First-principles data

- CuGaTeSe [Cc, No. 9], N substitutional on Te, in the growth that favours it most: r2SCAN+rVV10 with HSE06 band edges formation energy with Fermi level at valence band top (charge 0) 2.65 eV, formation energy with Fermi level at valence band top (charge -1) 2.69 eV
- ordered In0.5Al0.5N [Pmc21, No. 26], O substitutional on N, site 2b at 0.5 0.37 0.15, in equilibrium with the phases into which the crystal would decompose: r2SCAN with HSE06 band edges formation energy with Fermi level at valence band top (charge +1) -1.51 eV, formation energy with Fermi level at valence band top (charge 0) 0.96 eV
- TiSn9O20 [C2/m], Al on Sn's site, site 2c at 0 0 0.5, in the growth that favours it most: r2SCAN with HSE06 band edges (remark: further charges may be stable) formation energy with Fermi level at valence band top (charge 0) 1.95 eV, formation energy with Fermi level at valence band top (charge -1) 2.85 eV
- guanajuatite (Bi2Se3), As substitutional on Se, site 4c at 0.37 0.25 0.55, in the growth that favours it most: r2SCAN+rVV10 with HSE06 band edges formation energy with Fermi level at valence band top (charge +3) -1.18 eV, formation energy with Fermi level at valence band top (charge +2) -0.10 eV, formation energy with Fermi level at valence band top (charge +1) -0.06 eV, formation energy with Fermi level at valence band top (charge 0) 0.94 eV, formation energy with Fermi level at valence band top (charge -1) 1.46 eV
- double perovskite Sr2CaWO6 [P21/c, No. 14], Pm substitutional on Ca, in the growth that favours it most: r2SCAN with HSE06 band edges (remark: further charges may be stable) formation energy with Fermi level at valence band top (charge +1) -3.61 eV
- Cu2CdSnTe2S2 [Fmm2], Sb on Sn's site, in the growth that favours it most: r2SCAN+rVV10 with HSE06 band edges formation energy with Fermi level at valence band top (charge +1) 0.56 eV, formation energy with Fermi level at valence band top (charge 0) 0.83 eV, formation energy with Fermi level at valence band top (charge -1) 1.30 eV
- SrCa4O5 [C2/m], N on O's site, site 2c at 0 0 0.5, in the growth that favours it most: r2SCAN with HSE06 band edges formation energy with Fermi level at valence band top (charge +2) -0.34 eV, formation energy with Fermi level at valence band top (charge +1) 0.07 eV, formation energy with Fermi level at valence band top (charge 0) 1.19 eV, formation energy with Fermi level at valence band top (charge -1) 3.60 eV
- P4ON6 [Pnnm], O on N's site, site 8h at 0.18 0.88 0.3, in equilibrium with the phases into which the crystal would decompose: r2SCAN with HSE06 band edges formation energy with Fermi level at valence band top (charge +1) -1.81 eV, formation energy with Fermi level at valence band top (charge 0) 2.15 eV, formation energy with Fermi level at valence band top (charge -1) 4.96 eV
- Sr2RhTaO6 [I4/m, No. 87], F substitutional on O, site 8h at 0.22 0.29 0, in the growth that favours it most: r2SCAN with HSE06 band edges (remark: further charges may be stable) formation energy with Fermi level at valence band top (charge +1) -0.03 eV, formation energy with Fermi level at valence band top (charge 0) 2.22 eV
- BaSb2Se4 [P21/c, No. 14], Sb antisite on the Ba site, site 4e at 0.34 0.7 0.9, in the growth that favours it most: r2SCAN+rVV10 with HSE06 band edges (remark: further charges may be stable) formation energy with Fermi level at valence band top (charge +1) -0.23 eV
- In(SeO3)(OH) [P-1], Zn on In's site, site 2i at 0.31 0.69 0.49, in the growth that favours it most: r2SCAN with HSE06 band edges (remark: further charges may be stable) formation energy with Fermi level at valence band top (charge +2) 0.60 eV, formation energy with Fermi level at valence band top (charge +1) 1.11 eV, formation energy with Fermi level at valence band top (charge 0) 1.46 eV, formation energy with Fermi level at valence band top (charge -1) 3.09 eV
- Hf3SnO8 [P2, No. 3], native O interstitial, in the growth that favours it most: r2SCAN with HSE06 band edges formation energy with Fermi level at valence band top (charge +4) 2.23 eV, formation energy with Fermi level at valence band top (charge +2) 1.40 eV, formation energy with Fermi level at valence band top (charge +1) 1.87 eV, formation energy with Fermi level at valence band top (charge 0) 2.89 eV, formation energy with Fermi level at valence band top (charge -1) 5.70 eV
- chalcopyrite CdSiSb2, Cd antisite on the Sb site, in the growth that favours it most: r2SCAN+rVV10 with HSE06 band edges formation energy with Fermi level at valence band top (charge +2) 1.74 eV, formation energy with Fermi level at valence band top (charge +1) 1.25 eV, formation energy with Fermi level at valence band top (charge 0) 1.60 eV, formation energy with Fermi level at valence band top (charge -1) 2.01 eV, formation energy with Fermi level at valence band top (charge -2) 3.08 eV, formation energy with Fermi level at valence band top (charge -3) 4.67 eV
- Tl3Cu3Ta2S8 [C2], Cu on Tl's site, site 2a at 0 0 0, in the growth that favours it most: r2SCAN+rVV10 with HSE06 band edges formation energy with Fermi level at valence band top (charge 0) 0.94 eV, formation energy with Fermi level at valence band top (charge -2) 6.65 eV
- TiSi2O6 [C2/c, No. 15], F substitutional on O, site 8f at 0.14 0.24 0.22, in the growth that favours it most: r2SCAN with HSE06 band edges (remark: further charges may be stable) formation energy with Fermi level at valence band top (charge +1) -3.31 eV, formation energy with Fermi level at valence band top (charge 0) 0.66 eV
- 3R-WSe2 [R3m], W on Se's site, site 3a at 0 0 0.42, in the growth that favours it most: r2SCAN+rVV10 with HSE06 band edges formation energy with Fermi level at valence band top (charge +2) 4.37 eV, formation energy with Fermi level at valence band top (charge +1) 4.50 eV, formation energy with Fermi level at valence band top (charge 0) 5.15 eV, formation energy with Fermi level at valence band top (charge -1) 6.18 eV, formation energy with Fermi level at valence band top (charge -2) 7.88 eV
- barium tetragermanate-type BaSi4O9 [P321, No. 150], native Si interstitial, in the growth that favours it most: r2SCAN with HSE06 band edges formation energy with Fermi level at valence band top (charge -2) 16.51 eV
- scheelite HfGeO4, native O interstitial, in the growth that favours it most: r2SCAN with HSE06 band edges formation energy with Fermi level at valence band top (charge +2) 1.85 eV, formation energy with Fermi level at valence band top (charge +1) 2.51 eV, formation energy with Fermi level at valence band top (charge 0) 3.55 eV, formation energy with Fermi level at valence band top (charge -1) 7.04 eV, formation energy with Fermi level at valence band top (charge -2) 9.31 eV
- hexagonal-diamond Ge [P63/mmc, No. 194], substitutional C atom, in the growth that favours it most: r2SCAN with HSE06 band edges formation energy with Fermi level at valence band top (charge 0) 2.46 eV
- Na2BeSiO4 [P21/c, No. 14], native Si interstitial, in the growth that favours it most: r2SCAN with HSE06 band edges formation energy with Fermi level at valence band top (charge +3) -4.12 eV, formation energy with Fermi level at valence band top (charge +2) -2.37 eV, formation energy with Fermi level at valence band top (charge +1) 2.56 eV, formation energy with Fermi level at valence band top (charge 0) 6.12 eV, formation energy with Fermi level at valence band top (charge -1) 11.15 eV
- LiNbO3-type LiTaO3, Mo substitutional on Li, in the growth that favours it most: r2SCAN with HSE06 band edges (remark: further charges may be stable) formation energy with Fermi level at valence band top (charge +5) -14.71 eV, formation energy with Fermi level at valence band top (charge +4) -12.16 eV, formation energy with Fermi level at valence band top (charge +3) -9.36 eV, formation energy with Fermi level at valence band top (charge +2) -6.23 eV, formation energy with Fermi level at valence band top (charge +1) -2.03 eV, formation energy with Fermi level at valence band top (charge 0) 2.44 eV
- orthorhombic BiVO4, native vanadium interstitial, in the growth that favours it most: r2SCAN with HSE06 band edges (remark: further charges may be stable) formation energy with Fermi level at valence band top (charge +5) -10.05 eV, formation energy with Fermi level at valence band top (charge +4) -8.49 eV, formation energy with Fermi level at valence band top (charge +3) -6.44 eV, formation energy with Fermi level at valence band top (charge +2) -3.87 eV
- Ba2MgBi2 [Cmc21, No. 36], O substitutional on Bi, site 4a at 0 0.17 0.73, in the growth that favours it most: r2SCAN+rVV10 with HSE06 band edges formation energy with Fermi level at valence band top (charge +1) 2.01 eV, formation energy with Fermi level at valence band top (charge 0) 2.46 eV, formation energy with Fermi level at valence band top (charge -1) 3.47 eV
- CoP3 skutterudite, O substitutional on P, in the growth that favours it most: r2SCAN with HSE06 band edges formation energy with Fermi level at valence band top (charge 0) 2.09 eV, formation energy with Fermi level at valence band top (charge -1) 2.10 eV